Simulation summary

beta-quartz silica, ε_[0001] = -1.2%, uniaxial by r2SCAN meta-GGA => strain energy 0.642 meV atom⁻¹, uniaxial stress (tension positive) -1.241 GPa
IrCuZn [C2/m, monoclinic] by r2SCAN meta-GGA => bare Drude plasma energy 4.04 eV, lowest bare plasma energy over all polarisations 3.48 eV, first (lowest) plasmon energy 16.06 eV, fraction of incident sunlight absorbed by an opaque specimen 38 %, T_lum (film thickness 10 nm) 20 %, hyperbolic window width 0.00 eV
Mg4V2O9 [P-3c1, trigonal], temp. 300 K by r2SCAN meta-GGA => frequency at which the normalised accumulated lattice thermal conductivity for 100 nm crystallites reaches 50% 98 cm⁻¹, frequency at which the normalised accumulated lattice thermal conductivity for 100 nm crystallites reaches 90% 254 cm⁻¹
ZnMn2F6 [Pnnm, orthorhombic] by r2SCAN+U => largest on-site spin moment (sphere-integrated) 4.24 Bohr magnetons
CaSc2S4 [Fd-3m, cubic] by r2SCAN meta-GGA => incompressibility 69 GPa
Sr3CoNbO7 [Aea2, orthorhombic], (010) surface by r2SCAN meta-GGA => surface ionization potential 4.7 eV
Mg2Rh3In2 [R-3m] by r2SCAN meta-GGA => Im ε_inter at ħω = 0.5 eV 56, Im ε_inter at ħω = 0.75 eV 47, Im ε_inter at ħω = 1 eV 28, Im ε_inter at ħω = 1.25 eV 19, Im ε_inter at ħω = 1.5 eV 20, Im ε_inter at ħω = 2 eV 14
Hf3Au5 [P4/mmm, tetragonal] by r2SCAN meta-GGA => V/N 19 Å³/atom